Simulation summary

[r2SCAN] Y2RhPt9 in P4/mmm: μ_Rh = 1.12 μ_B
[r2SCAN] CsTcF8 in P4/nmm: formation enthalpy = -2.24 eV atom⁻¹
[r²SCAN with HSE06's shift] amorphous Sb36Ge24S40 (remark: a learned potential made the glass; this method failed a lab check: Tauc gap, between like materials): calculated Tauc bandgap Eg = 0.687 eV
[LDA] CuIr2 in P-3m1: basal-plane ρλ = 5.769 10⁻¹⁶ Ω m², (ρλ)_c = 6.213 10⁻¹⁶ Ω m²
[a dielectric-dependent hybrid with spin–orbit coupling] β-(Al0.375Ga0.625)2O3/β-(Al0.125Ga0.875)2O3 heterostructure on a (010) β-AlGaO3 substrate (remark: this method failed a lab check: barrier for holes): hole barrier from β-(Al0.375Ga0.625)2O3 into β-(Al0.125Ga0.875)2O3 = -0.012 eV
[MACE-MPA-0 (machine-learned potential)] Ag12Al5Sn in P-62m: isotropic shear modulus μ (Hill approximation) = 27.25 GPa, isotropic Young's modulus in the Voigt–Reuss–Hill (VRH) scheme = 73.71 GPa, c11 = 130.5 GPa, c12 = 70.23 GPa, c13 = 56.81 GPa, c33 = 123.0 GPa
[r²SCAN+rVV10] CaSbS2I in C2/m: distance to the convex hull = 25 meV per atom, cohesive energy = 3.72 eV atom⁻¹, mass density = 4.14 g/cc, formation energy per atom including spin-orbit coupling = -1.186 eV atom⁻¹
[r2SCAN] ZnBe3Te4 in P-43m: powder SHG coefficient = 13.4 pm/V, largest second-harmonic generation d coefficient for all-parallel polarisations = 18.3 pm/V, refraction index = 2.668, Miller coefficient = 0.058 pm/V
[r²SCAN+rVV10] La3ZnO in Cmcm: formation enthalpy = -1.35 eV atom⁻¹
[HSE06] Ag2MgSiSe4 in Pc: net magnetic moment μ = 0.00 Bohr magnetons per atom
[r²SCAN+rVV10] K2Hg3Br8 in C2/m: VB1–VB2 splitting = 0.15 eV
[r2SCAN] Co2Ni5Ir in Immm: DOS at the Fermi level = 1.12 per eV per atom
[HSE06] Na2CrF5 in C2/c: maximum absolute local magnetic moment on Cr (atomic-sphere integration) = 2.42 μ_B
[r2SCAN] BaSrCu2O4 in Amm2: elastic stiffness constant C44 = 15.4 GPa, elastic stiffness constant C55 = 63.1 GPa, elastic stiffness constant C66 = 35.3 GPa
[r2SCAN] Tc2N in P6_3/mmc: average partial charge on technetium by Bader partitioning = 0.62 e, average partial charge on nitrogen by Bader partitioning = -1.24 e
[r²SCAN+rVV10] Ba2La3Te6 in C2/m: occupied Te 5s band center relative to the Fermi level = -11.61 eV, occupation n_5p per Te atom = 4.8, occupied Te 5p band center relative to the Fermi level = -3.28 eV